First-principles data

Task: estimate the HSE06 result for CaCuO2 (P4/mmm).
Answer: net magnetic moment μ 0.0 μB/atom

Experiment gives TlF (Pbcm) a density of 8.23 g/cm³ (277 K) and a bulk modulus of 19.1 GPa.
Task: estimate the r2SCAN+rVV10 result for thallium fluoride (P4/nmm).
Answer: G-modulus 12.2 GPa, modulus of elasticity 31.4 GPa, Poisson's ratio ν 0.29, D_calc 9.12 g/cm³, bulk modulus of elasticity 24.0 GPa and Ranganathan–Ostoja-Starzewski anisotropy index 0.62